When Ru₃Ir (P6₃/mmc) is calculated with DFT (r2SCAN), the net spin moment is 0.00 Bohr magnetons per atom.
We ran DFT (r2SCAN) on AgAuCu₂F₁₂ (C2) and found that its net spin moment is 0.00 Bohr magnetons per atom.
We ran DFT-LDA on the (11-20) surface of FePd3 (R-3m) (6.8 Å film) and found that its net spin moment is 0.97 Bohr magnetons per atom.
When La9ScMg2 (P4/mmm) is calculated with DFT (r2SCAN), the net spin moment is 0.00 Bohr magnetons per atom.